With r2SCAN with HSE06 band edges, we obtain for N_O in orthorhombic RbNa2BO3 (Pmmn) (4f site at (0.54, 0.25, 0.66)) (remark: further charges may be stable) a zero-phonon transition energy for hole capture by the q = -1 defect of 3.15 eV, a reorganization energy for hole capture by the q = -1 defect of 0.97 eV, an average phonon energy for hole capture in charge state -1 of 89 meV, a lower limit of the Huang-Rhys parameter for hole capture at q = -1 of 10.8 and an emission peak energy for radiative hole capture in charge state -1 of 2.18 eV. With r2SCAN+rVV10 with HSE06 band edges, we obtain for Se_i in monoclinic BaSb2Se4 (P2_1/c) (remark: further charges may be stable) a zero-phonon transition energy for hole capture by the q = -2 defect of 0.85 eV, a reorganization energy for hole capture by the q = -2 defect of 0.54 eV, an average phonon energy for hole capture in charge state -2 of 9 meV, a lower limit of the Huang-Rhys parameter for hole capture at q = -2 of 61.7 and a classical nonradiative hole-trapping barrier (defect charge -2 before capture) of 0.05 eV. With DFT-HSE06, we obtain for Al_Si in 8H-SiC (on the 2b lattice site, (x, y, z) = (1/3, 2/3, 0.75)) (remark: further charges may be stable) a ZPL position for electron capture by a center of charge 0 of 2.22 eV, a lattice reorganization energy λ (e⁻ capture, initial q = 0) of 0.34 eV, a mean energy of the phonons coupled to electron capture by a center of charge 0 of 89 meV, a S (Huang–Rhys, lower bound) for e⁻ capture at q = 0 of 3.8, a classical NMP barrier (e⁻ capture, initial charge state 0) of 2.56 eV and a peak photon energy emitted if electron capture by the 0 charge state is radiative of 1.88 eV. Calculations on N_O in beta-MgSO4 (Wyckoff position 4c at (0.35, 0.25, 0.46)) with r2SCAN with HSE06 band edges yield a ZPL position for electron capture by a center of charge 0 of 4.82 eV, a lattice reorganization energy λ (e⁻ capture, initial q = 0) of 1.78 eV, a mean energy of the phonons coupled to electron capture by a center of charge 0 of 90 meV, a S (Huang–Rhys, lower bound) for e⁻ capture at q = 0 of 19.6, a classical NMP barrier (e⁻ capture, initial charge state 0) of 1.30 eV and a peak photon energy emitted if electron capture by the 0 charge state is radiative of 3.04 eV. With r2SCAN with HSE06 band edges, we obtain for a vanadium substitutional on tantalum in B-Ta2O5 (C2/c) (remark: further charges may be stable) a zero-phonon transition energy for hole capture by the q = -1 defect of 2.70 eV, a reorganization energy for hole capture by the q = -1 defect of 0.76 eV, an average phonon energy for hole capture in charge state -1 of 84 meV, a lower limit of the Huang-Rhys parameter for hole capture at q = -1 of 9.1, a classical nonradiative hole-trapping barrier (defect charge -1 before capture) of 1.23 eV and an emission peak energy for radiative hole capture in charge state -1 of 1.94 eV. With r2SCAN with HSE06 band edges, we obtain for O vacancy in Mg5CdO6 (C2/m) (site 8j at 0.24 0.18 0.24) (remark: further charges may be stable) a ZPL position for electron capture by a center of charge +2 of 2.33 eV, a lattice reorganization energy λ (e⁻ capture, initial q = +2) of 1.13 eV, a mean energy of the phonons coupled to electron capture by a center of charge +2 of 58 meV, a S (Huang–Rhys, lower bound) for e⁻ capture at q = +2 of 19.3, a classical NMP barrier (e⁻ capture, initial charge state +2) of 0.32 eV and a peak photon energy emitted if electron capture by the +2 charge state is radiative of 1.20 eV. Calculations on Va_Ta in monoclinic TaVO5 (P2_1/c) (Wyck. 4e, frac. coords [0.44, 0.75, 0.8]) with r2SCAN with HSE06 band edges (remark: further charges may be stable) yield a ZPL position for electron capture by a center of charge +3 of 1.85 eV and a lattice reorganization energy λ (e⁻ capture, initial q = +3) of 1.44 eV. Calculations on O_F in monoclinic SrAlF5 (P2_1/c) (Wyck. 4e, frac. coords [0.37, 0.01, 0.78]) with r2SCAN with HSE06 band edges yield a ZPL position for electron capture by a center of charge 0 of 5.58 eV, a lattice reorganization energy λ (e⁻ capture, initial q = 0) of 2.17 eV, a mean energy of the phonons coupled to electron capture by a center of charge 0 of 60 meV, a S (Huang–Rhys, lower bound) for e⁻ capture at q = 0 of 35.9, a classical NMP barrier (e⁻ capture, initial charge state 0) of 1.34 eV and a peak photon energy emitted if electron capture by the 0 charge state is radiative of 3.41 eV. With r2SCAN with HSE06 band edges, we obtain for Ba on La's site in BaLa2ZnO5 (I4/mcm) (remark: further charges may be stable) a ZPL position for electron capture by a center of charge 0 of 4.01 eV, a lattice reorganization energy λ (e⁻ capture, initial q = 0) of 0.88 eV, a mean energy of the phonons coupled to electron capture by a center of charge 0 of 58 meV, a S (Huang–Rhys, lower bound) for e⁻ capture at q = 0 of 15.1, a classical NMP barrier (e⁻ capture, initial charge state 0) of 2.80 eV and a peak photon energy emitted if electron capture by the 0 charge state is radiative of 3.13 eV. With r2SCAN with HSE06 band edges, we obtain for Be_i in tetragonal ordered BeSe0.5S0.5 (I-42d) (remark: further charges may be stable) a zero-phonon transition energy for hole capture by the q = 0 defect of 2.82 eV and an average phonon energy for hole capture in charge state 0 of 53 meV. With r2SCAN with HSE06 band edges, we obtain for Zr_Lu in triclinic Lu4Zr3O12 (P1) (Wyckoff site 1a, x = 0.09, y = 0.55, z = 0.25) (remark: further charges may be stable) a zero-phonon transition energy for hole capture by the q = 0 defect of 5.01 eV, a reorganization energy for hole capture by the q = 0 defect of 0.83 eV, an average phonon energy for hole capture in charge state 0 of 68 meV, a lower limit of the Huang-Rhys parameter for hole capture at q = 0 of 12.3, a classical nonradiative hole-trapping barrier (defect charge 0 before capture) of 5.23 eV and an emission peak energy for radiative hole capture in charge state 0 of 4.17 eV. With r2SCAN with HSE06 band edges, we obtain for Cr_Mg in majindeite (Mg2Mo3O8) (on the 2b lattice site, (x, y, z) = (1/3, 2/3, 0.44)) (remark: further charges may be stable) a zero-phonon transition energy for hole capture by the q = 0 defect of 2.34 eV, a reorganization energy for hole capture by the q = 0 defect of 0.23 eV, an average phonon energy for hole capture in charge state 0 of 81 meV, a lower limit of the Huang-Rhys parameter for hole capture at q = 0 of 2.9, a classical nonradiative hole-trapping barrier (defect charge 0 before capture) of 4.83 eV and an emission peak energy for radiative hole capture in charge state 0 of 2.11 eV. Calculations on N_S in orthorhombic KNaS (Pnma) with r2SCAN with HSE06 band edges yield a zero-phonon transition energy for hole capture by the q = -1 defect of 2.86 eV, a reorganization energy for hole capture by the q = -1 defect of 0.63 eV, an average phonon energy for hole capture in charge state -1 of 27 meV, a lower limit of the Huang-Rhys parameter for hole capture at q = -1 of 23.8, a classical nonradiative hole-trapping barrier (defect charge -1 before capture) of 1.95 eV and an emission peak energy for radiative hole capture in charge state -1 of 2.22 eV. With r2SCAN+rVV10 with HSE06 band edges, we obtain for W_Pa in monoclinic K3PaSn2S6 (C2/m) a zero-phonon transition energy for hole capture by the q = -1 defect of 1.08 eV, a reorganization energy for hole capture by the q = -1 defect of 0.31 eV, an average phonon energy for hole capture in charge state -1 of 32 meV, a lower limit of the Huang-Rhys parameter for hole capture at q = -1 of 9.6, a classical nonradiative hole-trapping barrier (defect charge -1 before capture) of 0.49 eV and an emission peak energy for radiative hole capture in charge state -1 of 0.77 eV. Calculations on Y on Hf's site in monoclinic HfO2 (P21/c) with r2SCAN with HSE06 band edges yield a ZPL position for electron capture by a center of charge 0 of 4.93 eV, a mean energy of the phonons coupled to electron capture by a center of charge 0 of 49 meV, a S (Huang–Rhys, lower bound) for e⁻ capture at q = 0 of 21.7, a classical NMP barrier (e⁻ capture, initial charge state 0) of 3.47 eV and a peak photon energy emitted if electron capture by the 0 charge state is radiative of 3.86 eV. Calculations on interstitial H in TiSn3O8 (Immm) with DD-RSH-CAM (remark: further charges may be stable) yield a zero-phonon transition energy for hole capture by the q = 0 defect of 3.67 eV, a reorganization energy for hole capture by the q = 0 defect of 1.13 eV, an average phonon energy for hole capture in charge state 0 of 79 meV, a lower limit of the Huang-Rhys parameter for hole capture at q = 0 of 14.3 and an emission peak energy for radiative hole capture in charge state 0 of 2.54 eV. With r2SCAN+rVV10 with HSE06 band edges, we obtain for F on O's site in ScOCl (Pmmn) (remark: further charges may be stable) a zero-phonon transition energy for hole capture by the q = 0 defect of 4.78 eV, a reorganization energy for hole capture by the q = 0 defect of 0.82 eV, an average phonon energy for hole capture in charge state 0 of 58 meV, a lower limit of the Huang-Rhys parameter for hole capture at q = 0 of 14.2, a classical nonradiative hole-trapping barrier (defect charge 0 before capture) of 4.80 eV and an emission peak energy for radiative hole capture in charge state 0 of 3.96 eV. With r2SCAN with HSE06 band edges, we obtain for Va_Mg in trigonal SrMg2S3 (P-3m1) (remark: further charges may be stable) a ZPL position for electron capture by a center of charge +2 of 2.31 eV, a lattice reorganization energy λ (e⁻ capture, initial q = +2) of 1.53 eV, a mean energy of the phonons coupled to electron capture by a center of charge +2 of 26 meV, a S (Huang–Rhys, lower bound) for e⁻ capture at q = +2 of 59.8, a classical NMP barrier (e⁻ capture, initial charge state +2) of 0.10 eV and a peak photon energy emitted if electron capture by the +2 charge state is radiative of 0.79 eV. With r2SCAN with HSE06 band edges, we obtain for Va_S in monoclinic Mg6Se5S (C2/m) (remark: further charges may be stable) a zero-phonon transition energy for hole capture by the q = +1 defect of 2.10 eV, a reorganization energy for hole capture by the q = +1 defect of 0.81 eV, an average phonon energy for hole capture in charge state +1 of 30 meV, a lower limit of the Huang-Rhys parameter for hole capture at q = +1 of 27.4, a classical nonradiative hole-trapping barrier (defect charge +1 before capture) of 0.52 eV and an emission peak energy for radiative hole capture in charge state +1 of 1.29 eV. Calculations on Li_Zn in tetragonal ordered Mg0.5Zn0.5S (P-4m2) with r2SCAN with HSE06 band edges (remark: further charges may be stable) yield a ZPL position for electron capture by a center of charge 0 of 2.97 eV, a lattice reorganization energy λ (e⁻ capture, initial q = 0) of 0.60 eV, a mean energy of the phonons coupled to electron capture by a center of charge 0 of 32 meV, a S (Huang–Rhys, lower bound) for e⁻ capture at q = 0 of 18.6, a classical NMP barrier (e⁻ capture, initial charge state 0) of 2.33 eV and a peak photon energy emitted if electron capture by the 0 charge state is radiative of 2.37 eV. Calculations on Cl_O in monoclinic AlV3O9 (C2/c) (8f site at (0.17, 0.04, 0.85)) with r2SCAN with HSE06 band edges (remark: further charges may be stable) yield a zero-phonon transition energy for hole capture by the q = 0 defect of 2.64 eV, a reorganization energy for hole capture by the q = 0 defect of 0.69 eV, an average phonon energy for hole capture in charge state 0 of 90 meV, an emission peak energy for radiative hole capture in charge state 0 of 1.95 eV and a PL FWHM (300 K, hole capture, initial charge 0) of 0.61 eV. Calculations on Ba_K in tetragonal K2MgH4 (I4/mmm) with r2SCAN with HSE06 band edges yield a zero-phonon transition energy for hole capture by the q = 0 defect of 4.06 eV, a reorganization energy for hole capture by the q = 0 defect of 0.45 eV, an average phonon energy for hole capture in charge state 0 of 91 meV, a lower limit of the Huang-Rhys parameter for hole capture at q = 0 of 5.0, a classical nonradiative hole-trapping barrier (defect charge 0 before capture) of 7.21 eV and an emission peak energy for radiative hole capture in charge state 0 of 3.61 eV. Calculations on P on S's site in Cs2Ba3Cu2Sb2S10 (C2/m) (site 8j at 0.06 0.14 0.74) with r2SCAN+rVV10 with HSE06 band edges yield a zero-phonon transition energy for hole capture by the q = -1 defect of 1.40 eV, a reorganization energy for hole capture by the q = -1 defect of 0.40 eV, an average phonon energy for hole capture in charge state -1 of 26 meV, a lower limit of the Huang-Rhys parameter for hole capture at q = -1 of 15.6, a classical nonradiative hole-trapping barrier (defect charge -1 before capture) of 0.63 eV and an emission peak energy for radiative hole capture in charge state -1 of 1.00 eV. With r2SCAN+rVV10 with HSE06 band edges, we obtain for Be on Al's site in YMgAlSe4 (Imma) a ZPL position for electron capture by a center of charge 0 of 1.05 eV, a lattice reorganization energy λ (e⁻ capture, initial q = 0) of 0.46 eV, a mean energy of the phonons coupled to electron capture by a center of charge 0 of 29 meV, a S (Huang–Rhys, lower bound) for e⁻ capture at q = 0 of 16.0, a classical NMP barrier (e⁻ capture, initial charge state 0) of 0.18 eV and a peak photon energy emitted if electron capture by the 0 charge state is radiative of 0.58 eV. With r2SCAN with HSE06 band edges, we obtain for Se_O in rhombohedral ZnInGaO4 (R3m) (Wyckoff site 3a, x = 0, y = 0, z = 0.36) (remark: further charges may be stable) a ZPL position for electron capture by a center of charge +1 of 1.79 eV, a lattice reorganization energy λ (e⁻ capture, initial q = +1) of 0.71 eV, a mean energy of the phonons coupled to electron capture by a center of charge +1 of 49 meV, a S (Huang–Rhys, lower bound) for e⁻ capture at q = +1 of 14.4, a classical NMP barrier (e⁻ capture, initial charge state +1) of 0.42 eV and a peak photon energy emitted if electron capture by the +1 charge state is radiative of 1.09 eV. With r2SCAN with HSE06 band edges, we obtain for Pb_Bi in rhombohedral BiAlO3 (remark: further charges may be stable) a ZPL position for electron capture by a center of charge 0 of 2.99 eV, a lattice reorganization energy λ (e⁻ capture, initial q = 0) of 0.87 eV, a mean energy of the phonons coupled to electron capture by a center of charge 0 of 57 meV, a S (Huang–Rhys, lower bound) for e⁻ capture at q = 0 of 15.3, a classical NMP barrier (e⁻ capture, initial charge state 0) of 1.30 eV and a peak photon energy emitted if electron capture by the 0 charge state is radiative of 2.12 eV. With r2SCAN+rVV10 with HSE06 band edges, we obtain for Va_Ca in B1 CaSe a ZPL position for electron capture by a center of charge -1 of 2.13 eV, a lattice reorganization energy λ (e⁻ capture, initial q = -1) of 0.45 eV, a mean energy of the phonons coupled to electron capture by a center of charge -1 of 26 meV, a S (Huang–Rhys, lower bound) for e⁻ capture at q = -1 of 16.9, a classical NMP barrier (e⁻ capture, initial charge state -1) of 1.59 eV and a peak photon energy emitted if electron capture by the -1 charge state is radiative of 1.68 eV. With r2SCAN with HSE06 band edges, we obtain for In vacancy in CuAu-ordered InGaP2 (P-4m2) a ZPL position for electron capture by a center of charge -1 of 1.01 eV, a lattice reorganization energy λ (e⁻ capture, initial q = -1) of 0.20 eV, a mean energy of the phonons coupled to electron capture by a center of charge -1 of 21 meV and a peak photon energy emitted if electron capture by the -1 charge state is radiative of 0.81 eV. With r2SCAN with HSE06 band edges, we obtain for interstitial Mg in brannerite-type MgV2O6 (C2/m) (remark: further charges may be stable) a zero-phonon transition energy for hole capture by the q = +1 defect of 2.81 eV, a reorganization energy for hole capture by the q = +1 defect of 0.44 eV, an average phonon energy for hole capture in charge state +1 of 92 meV, a lower limit of the Huang-Rhys parameter for hole capture at q = +1 of 4.8, a classical nonradiative hole-trapping barrier (defect charge +1 before capture) of 3.19 eV and an emission peak energy for radiative hole capture in charge state +1 of 2.37 eV. Calculations on N on S's site in SrS3 (Aea2) (site 8b at 0.14 0.17 0.64) with r2SCAN+rVV10 with HSE06 band edges (remark: further charges may be stable) yield a ZPL position for electron capture by a center of charge 0 of 0.98 eV, a lattice reorganization energy λ (e⁻ capture, initial q = 0) of 0.44 eV, a mean energy of the phonons coupled to electron capture by a center of charge 0 of 48 meV, a S (Huang–Rhys, lower bound) for e⁻ capture at q = 0 of 9.3, a classical NMP barrier (e⁻ capture, initial charge state 0) of 0.17 eV and a peak photon energy emitted if electron capture by the 0 charge state is radiative of 0.54 eV. With r2SCAN with HSE06 band edges, we obtain for Al_Hf in monoclinic Sr2Hf3O8 (C2/m) (site multiplicity 4, Wyckoff letter h, frac. coords 0 0.26 0.5) (remark: further charges may be stable) a ZPL position for electron capture by a center of charge 0 of 4.62 eV, a lattice reorganization energy λ (e⁻ capture, initial q = 0) of 1.64 eV, a mean energy of the phonons coupled to electron capture by a center of charge 0 of 47 meV, a S (Huang–Rhys, lower bound) for e⁻ capture at q = 0 of 34.7, a classical NMP barrier (e⁻ capture, initial charge state 0) of 1.35 eV and a peak photon energy emitted if electron capture by the 0 charge state is radiative of 2.98 eV. With r2SCAN with HSE06 band edges, we obtain for Al_i in orthorhombic Al2Mo3O12 (remark: further charges may be stable) a ZPL position for electron capture by a center of charge +3 of 3.35 eV, a lattice reorganization energy λ (e⁻ capture, initial q = +3) of 1.66 eV, a mean energy of the phonons coupled to electron capture by a center of charge +3 of 36 meV, a S (Huang–Rhys, lower bound) for e⁻ capture at q = +3 of 45.6, a classical NMP barrier (e⁻ capture, initial charge state +3) of 0.43 eV and a peak photon energy emitted if electron capture by the +3 charge state is radiative of 1.69 eV.